Calculated properties

Stillinger-Weber (force field) predicts that Cd$_{2}$Zn$_{2}$Te$_{3}$Se (#42) has a unit cell volume of 942.7 Å³, a number of formula units Z of 4 and a volume per atom of 29.46 Å³.
r2SCAN+rVV10 gives AgAlSiO4 (R-3m) a volume of the conventional unit cell (hexagonal axes, 42 atoms) of 566.6 Å³ and a volume per atom of 13.49 Å³.
RPBE predicts that cubic RuSnBa2O6 (Fm-3m) has a unit cell volume of 588.6 Å³ and a number of atoms in the cell of 40.
r2SCAN predicts that Mg$_{2}$AuInS$_{4}$ (#121) has a conventional cell volume of 372.5 Å³ and a number of atoms in the cell of 16.
r2SCAN+rVV10 predicts that BiCuVO$_{6}$ (#162) has a conventional cell volume (18 atoms) of 212.0 Å³ and a volume per atom of 11.78 Å³.
PBEsol predicts that Pb2SSe (P4/nmm) has a cell volume V (8 atoms) of 216.7 Å³ and a volume per atom of 27.09 Å³.
WC gives CaMg$_{2}$WO$_{6}$ (#146) a unit cell volume (hexagonal axes, 30 atoms) of 345.0 Å³.
PET-OMat-S (machine-learned potential) predicts that Nb$_{2}$Mn (#139) has a cell volume V of 95.31 Å³ and a number of formula units Z of 2.
r2SCAN predicts that MgZr$_{5}$In$_{3}$ (#193) has a cell volume V (Z = 2) of 399.2 Å³.
PBEsol gives TaRu$_{2}$ (#65) a conventional cell volume of 176.8 Å³ and a number of formula units Z of 4.
r2SCAN gives Bi$_{8}$In$_{3}$Nb$_{4}$MoO$_{28}$ (#1) a conventional cell volume of 634.5 Å³ and a number of atoms in the cell of 44.
PBEsol predicts that Ti$_{5}$Mn$_{4}$Al (#123) has a conventional cell volume of 133.7 Å³, a number of atoms in the cell of 10 and a volume per atom of 13.37 Å³.